Q: What does DFT (PBEsol) give for tetragonal CaAu2Sn2 (I4/mmm, tetragonal)?
A: The conventional cell volume (10 atoms) is 241.4 Å³ and the volume per atom is 24.14 Å³.

Task: estimate the r²SCAN+rVV10 result for orthorhombic KBi2Cl7 (Cmmm, orthorhombic).
Answer: conventional cell volume (20 atoms) 628.4 Å³

Task: estimate the DFT (PBE) result for tetragonal Mg3SSe2 (I-4m2, tetragonal).
Answer: conventional cell volume 314.9 Å³, number of atoms in the cell 12 and volume per atom 26.24 Å³

Q: What does DFT (r2SCAN) give for cubic Nb6IrSi (F4132, cubic)?
A: The conventional cell volume is 1074 Å³ and the number of atoms in the cell is 64.

Q: What does PET-MAD-S 1.6 (machine-learned potential) give for trigonal MoSiC2 (P3m1, trigonal)?
A: The conventional cell volume (12 atoms) is 138.0 Å³.

Q: What does r²SCAN+U give for monoclinic Cs3Mo2O8 (C2/m, monoclinic)?
A: The conventional cell volume is 555.1 Å³ and the number of formula units Z is 2.

Task: estimate the hybrid DFT (HSE06) result for rhombohedral Pb2SeTe (R3m, rhombohedral).
Answer: conventional cell volume (hexagonal axes) 1014 Å³, number of formula units Z 6 and volume per atom 42.25 Å³

Q: What does r²SCAN+U give for LaCoMnO6 (P312)?
A: The conventional cell volume (9 atoms) is 108.3 Å³.

Task: estimate the r²SCAN+rVV10 result for trigonal Bi14SnTcAs8S12 (P3m1, trigonal).
Answer: conventional cell volume 927.7 Å³, number of atoms in the cell 36 and volume per atom 25.77 Å³

Q: What does DFT (r2SCAN) give for trigonal Cd3Zn3S5Se (P3m1, trigonal)?
A: The conventional cell volume (12 atoms) is 275.1 Å³.

Q: What does r²SCAN+U give for tetragonal Na2CuSiO4 (P42/m, tetragonal)?
A: The conventional cell volume is 197.8 Å³, the number of atoms in the cell is 16 and the volume per atom is 12.36 Å³.

Task: estimate the SevenNet-0 (machine-learned potential) result for monoclinic Fe3Pt4Ni2 (C2/m, monoclinic).
Answer: conventional cell volume (18 atoms) 239.9 Å³

Task: estimate the EAM (force field) result for rhombohedral Al2Mo5 (R-3m, rhombohedral).
Answer: conventional cell volume (hexagonal axes, Z = 3) 339.3 Å³ and volume per atom 16.16 Å³

Q: What does r²SCAN+rVV10 give for trigonal HfNiCuAl (P-3m1, trigonal)?
A: The conventional cell volume is 115.7 Å³ and the number of formula units Z is 2.

Q: What does r²SCAN+D3(BJ) give for monoclinic ScOI (C2/m, monoclinic)?
A: The conventional cell volume (Z = 8) is 535.3 Å³.

Q: What does MACE-MPA-0 (machine-learned potential) give for tetragonal AgAuCdSiS4 (I-4, tetragonal)?
A: The conventional cell volume (Z = 2) is 362.6 Å³.

Q: What does PBE+D3(BJ) give for monoclinic Hf2ZrS4Te2 (C2/m, monoclinic)?
A: The conventional cell volume (Z = 2) is 449.9 Å³ and the volume per atom is 25.00 Å³.

Q: What does DFT (r2SCAN) give for CaHo2Mg2Al15 (R-3m)?
A: The conventional cell volume (hexagonal axes) is 1104 Å³ and the number of formula units Z is 3.

Q: What does r²SCAN+rVV10 give for monoclinic Na2MnSnS4 (C2, monoclinic)?
A: The conventional cell volume is 365.1 Å³ and the number of formula units Z is 2.

Task: estimate the DFT (r2SCAN) result for monoclinic ZrWN2 (P21/m, monoclinic).
Answer: conventional cell volume 88.08 Å³ and number of atoms in the cell 8

Task: estimate the DFT (r2SCAN) result for LiThSb (P4/nmm).
Answer: conventional cell volume (Z = 2) 151.7 Å³

Q: What does r²SCAN+rVV10 give for monoclinic AgAl5Te8 (C2, monoclinic)?
A: The conventional cell volume is 871.1 Å³ and the number of formula units Z is 2.

Task: estimate the PET-OMat-S (machine-learned potential) result for orthorhombic CrPd5Au6 (Immm, orthorhombic) (remark: not the ground state).
Answer: conventional cell volume 396.4 Å³ and number of atoms in the cell 24

Q: What does hybrid DFT (HSE06) give for Zr3Fe4In (C2/m)?
A: The conventional cell volume (Z = 2) is 244.8 Å³.